Crystal  Space group  Method  Result
CeTh3O8  Pm-3m  r²SCAN  energy above hull 7 meV/atom; cohesive energy 7.78 eV/atom; density 9.30 g/cm³; formation energy with spin-orbit coupling -4.069 eV/atom
C10H6Cd2Cl4CuN4O4  C2/c  r2SCAN+rVV10  energy above hull 202 meV/atom; cohesive energy 4.80 eV/atom; density 2.53 g/cm³
C16H14N4NiO6S4  P-1  r2SCAN+rVV10  energy above hull 299 meV/atom; cohesive energy 4.87 eV/atom; density 1.85 g/cm³
Li3Ni3FeO8  P-1  r2SCAN+U  energy above hull 34 meV/atom; density 4.64 g/cm³